{"formula": "orthorhombic La₃HgO", "sg": "Imma, No. 74", "xc": "r²SCAN+rVV10", "unit-cell volume [Å³]": 509.4, "number of formula units Z": 4}